DFT results

Rh6In2Si (space group Fm-3m) was studied in DFT-r2SCAN, where its magnetic moment equals 0.00 μB per formula unit. Within DFT-r2SCAN, hexagonal DyTaN2 (space group P6_3/mmc) (remark: 4f moments left out) is found to have a magnetic moment of 0.00 μB per formula unit. WMn2InB4 (space group Pmmm) was studied in DFT-HSE06 (remark: another spin order may be lower), where its magnetic moment equals 5.20 μB per formula unit. Within DFT-r2SCAN, tetragonal TiPt5Si (space group P4/mmm) is found to have a magnetic moment of 0.00 μB per formula unit. Within BEEF-vdW, trigonal Re2Pd2Ag (space group P-3m1) is found to have a magnetic moment of 0.00 μB per formula unit. trigonal Mn3Ni2Cu (space group P3m1) was studied in DFT-PBEsol (remark: another spin order may be lower), where its magnetic moment equals 0.57 μB per formula unit. monoclinic Au2SbAsTe2 (space group Cc) was studied in r2SCAN+rVV10, where its magnetic moment equals 0.00 μB per formula unit. KLiBaMgP2 (space group Pmma) was studied in DFT-r2SCAN, where its magnetic moment equals 0.00 μB per formula unit. Within r2SCANh, orthorhombic PrWN3 (space group Pna2_1) (remark: 4f moments left out) is found to have a magnetic moment of 0.00 μB per formula unit. trigonal NaCaScBr6 (space group P312) was studied in r2SCAN+rVV10, where its magnetic moment equals 0.00 μB per formula unit. Within DFT-r2SCAN, monoclinic Li2MnGeSe4 (space group Pc) is found to have a magnetic moment of 0.00 μB per formula unit. Within r2SCAN+rVV10, monoclinic CsGaS3 (space group P2_1/c) is found to have a magnetic moment of 0.00 μB per formula unit.